First-principles data

Bi7O5F11 in C2 by vdW-DF-cx => volume of the unit cell (46 atoms) 681.7 Å³
Gd₂W₂O₉ in P2₁/c by DFT-r2SCAN => unit cell volume (52 atoms) 644.8 Å³
Pd₄Cu₅Al in P-1 by r2SCAN+rVV10 => cell volume 129.0 Å³, number of atoms in the cell 10
CaHfF₆ in Cmme by DFT-r2SCAN => unit cell volume (32 atoms) 405.1 Å³
Cd₃HgSSe₂Te in Cm by Stillinger-Weber (force field) => volume of the unit cell 455.1 Å³, number of formula units Z 2
ZrHf₃O₈ in Cmmm by DFT-r2SCAN => conventional cell volume 303.3 Å³, number of formula units Z 2, volume per atom 12.64 Å³
Ta₂Nb₂VMoN₆ in P-6 by PET-OMAD-S (machine-learned potential) => cell volume V 129.4 Å³, number of formula units Z 1
NaLi₅ in P-62m by DFT-PBEsol => unit-cell volume 136.7 Å³, number of formula units Z 1
PdPtB in P2/m by DFT-PBEsol => conventional cell volume (6 atoms) 75.91 Å³
Ca₈Sb₅Br in I-4 by r2SCAN+rVV10 => unit cell volume 836.6 Å³, number of atoms in the cell 28
ZnPSe₃ in R-3 by rVV10 => volume of the conventional unit cell (hexagonal axes, Z = 6) 707.7 Å³
BaSiSe₃ in C2/m by DFT (LDA) => unit cell volume 534.0 Å³, number of atoms in the cell 20
Sc₃Cu₃Sb₄ in I-43d by DFT-r2SCAN => unit cell volume 800.4 Å³, number of formula units Z 4, volume per atom 20.01 Å³
CuAuAgIn₂ in P3m1 by DFT-r2SCAN => conventional cell volume 97.47 Å³, number of atoms in the cell 5, volume per atom 19.49 Å³
Ni3Ga in P63/mmc by DFT-r2SCAN => cell volume V (8 atoms) 88.72 Å³
BaSrCa₂Zn₄Sn₄ in C2/m by DFT-r2SCAN (remark: doubtful: it relaxed to a cell whose proportions differ from the given one's by over 8%) => unit cell volume (24 atoms) 656.4 Å³, volume per atom 27.35 Å³
Ga₄NPAs₂ in Pmm2 by GFN1-xTB (tight binding) (remark: doubtful: it relaxed to a cell whose proportions differ from the given one's by over 8%) => cell volume 211.0 Å³, number of formula units Z 1, volume per atom 26.37 Å³
Nb₆MoCo₅ in Immm by MACE-MPA-0 (machine-learned potential) => volume of the conventional unit cell 358.9 Å³, number of atoms in the cell 24, volume per atom 14.96 Å³
Ca₂AgZn₂ in Immm by vdW-DF-cx => conventional cell volume 219.9 Å³, number of formula units Z 2
Mn₅FeAl₃ in Fmm2 by DFT-HSE06 (remark: doubtful: a missing or small moment may come from starting with too little spin, or none) => volume of the conventional unit cell (Z = 4) 400.4 Å³, volume per atom 11.12 Å³
FrK₂Sb in Fm-3m by r2SCAN+rVV10 => unit cell volume (16 atoms) 642.1 Å³, volume per atom 40.13 Å³
Ba2TiTaO6 in P4/mmm by DFT-PBEsol => volume of the unit cell (10 atoms) 131.3 Å³, volume per atom 13.13 Å³
Mg₂MoO₄ in C2/c by DFT-PBEsol => volume of the unit cell 445.7 Å³, number of atoms in the cell 28, volume per atom 15.92 Å³
TlGdSe₂ in R-3m by DFT-r2SCAN => cell volume V (hexagonal axes, Z = 3) 356.8 Å³
VFe4Pd in F-43m by r2SCAN+rVV10 (remark: doubtful) => cell volume V 306.4 Å³, number of atoms in the cell 24
YScV₂O₈ in I-4m2 by DFT-r2SCAN => volume of the unit cell (24 atoms) 300.5 Å³
CrMoAs₂ in Pmc2₁ by DFT-HSE06 => cell volume V (Z = 2) 117.7 Å³
DyCu₂Si₂ in I4/mmm by DFT (LDA) => unit-cell volume 147.5 Å³, number of atoms in the cell 10
InTe in Pnnm by DFT-r2SCAN => cell volume (8 atoms) 240.9 Å³
ZrO₂ in P4₂/nmc by DFT-PBEsol => volume of the unit cell (Z = 2) 66.52 Å³
Ca₂ZrO₄ in I4/mmm by DFT-PBEsol => unit-cell volume 198.8 Å³, number of atoms in the cell 14
RuAl7 in Cmmm by DFT-PBEsol => unit cell volume 240.6 Å³, number of formula units Z 2, volume per atom 15.04 Å³